Computed values

crystal & method & IE [eV] & electron affinity [eV] \\
\hline
CN on Si(111) & r²SCAN & 9.12 & 8.36 \\